Simulation summary

CaOs6Si4 in P-6m2, no. 187; r²SCAN; total spin moment: 0.00 μB per formula unit
CoGaAl2O6 in Cm, no. 8; r²SCAN; magnetic moment per formula unit: 0.00 μB
Cu2ZnNiTe4 in I-42m, no. 121; r²SCAN+rVV10; magnetic moment: 0.00 μB per formula unit
Sm3AuO6 in P-1, no. 2; GGA-PBE (remark: 4f moments left out); net magnetic moment: 0.00 μB per formula unit
LBO (LiB3O5); r²SCAN; net magnetic moment: 0.00 μB/formula unit
KPu2Br6 in P-31m, no. 162; r²SCAN+rVV10; total magnetic moment: 11.00 μB per formula unit
Ba2MgCl6 in Fm-3m, no. 225; r²SCAN; total spin moment per formula unit: 0.00 μB
LaAuAl in Pnma; r²SCAN; net magnetic moment: 0.00 μB/formula unit
HgGa4Sb4Te in R3m, no. 160; r²SCAN+rVV10; magnetic moment: 0.00 μB/formula unit
Yb2Ti2O7 in Fd-3m; r²SCAN+D4; magnetic moment: 2.00 μB/formula unit
TlMnCl3 in P4/mbm, no. 127; r²SCAN+U; net magnetic moment: 0.00 μB per formula unit
CuNbOCl4 in P1, no. 1; r²SCAN+rVV10; magnetic moment: 0.00 μB/formula unit
Bi2WO7 in C2, no. 5; r²SCAN+rVV10; total spin moment per formula unit: 0.25 μB
Sc3Zr4N8 in C2/m, no. 12; r²SCAN; magnetic moment: 0.00 μB per formula unit
Na2ZnS2 in Ibam; r²SCANh; magnetic moment: 0.00 μB per formula unit
NaTl2MoF6 in Fm-3m, no. 225; r²SCAN+U (remark: the magnetic order is undecided); net magnetic moment: 3.0 μB per formula unit
Pa2SiO7 in I222, no. 23; r²SCAN; net magnetic moment: 0.00 μB/formula unit
TaBe in Fd-3m, no. 227; r²SCAN; total magnetic moment per formula unit: 0.00 μB
CsNaReS4 in P21/m; r²SCAN+rVV10; magnetic moment: 1.00 μB/formula unit
PtZnAl4As4 in I-4, no. 82; r²SCAN; net moment per formula unit: 0.00 μB
LuO(OH) in Pnma, no. 62; r²SCAN+D4; M_tot per f.u.: 0.00 Bohr magnetons
Co4N in Pm-3m; GAM; magnetic moment: 6.89 μB per formula unit
TaMoTe2S2 in P-3m1, no. 164; r²SCAN+rVV10 (remark: the magnetic order is undecided); M_tot per f.u.: 0.65 Bohr magnetons
RbIn3O5 in Pnma, no. 62; r²SCANh; total magnetic moment: 0.00 μB/formula unit